Simulation summary

According to WC, Rb2Li2TeSe (Imma) has an average electron effective mass of 0.24 m_e.
According to DFT (r2SCAN), Ba3Gd2O5Br2 (I4/mmm) has an average electron effective mass of 0.74 m_e.
According to r2SCAN+rVV10, C18H4F4N4S4 (P-1) has an average electron effective mass of 4.50 m_e.
At the DFT-LDA level, CuScTe2 (I-42d) shows an average electron effective mass of 1.21 m_e.
According to TASK, B4SbAsP2 (Pm) (strained +3% in shear between [010] and [001]) has an average electron effective mass of 0.29 m_e.
According to DFT (r2SCAN), Ca3(BO3)As (P6_3/mmc) has an average electron effective mass of 0.49 m_e.
According to DFT (PBEsol), InAl7As7Bi (Cm) has an average electron effective mass of 0.08 m_e.
At the r2SCAN+rVV10 level, NaGaCl3 (P21/c) shows an average electron effective mass of 3.10 m_e.
According to r2SCAN+rVV10, K3DyBi2Se6 (C2/m) has an average electron effective mass of 0.52 m_e.
At the HSE06 with spin-orbit coupling where it matters, over all directions level, Tl6WO12 (R-3) shows an average electron effective mass of 0.19 m_e.
According to r2SCAN+rVV10, Cs2HgSiTe4 (I-42m) has an average electron effective mass of 0.41 m_e.
At the r2SCAN+rVV10 level, RuI3Cl (Cmcm) shows an average electron effective mass of 0.92 m_e.
According to r2SCAN+rVV10, NaInGeS4 (Cmcm) has an average electron effective mass of 0.29 m_e.
According to r2SCAN+rVV10, K3BAs2 (C2/c) has an average electron effective mass of 0.70 m_e.
At the hybrid DFT (HSE06) level, Hg3Mg3Se5Te (P3m1) shows an average electron effective mass of 0.09 m_e.
According to DFT (r2SCAN), Cu10Co4MnSn5S20 (I-4) has an average electron effective mass of 1.00 m_e.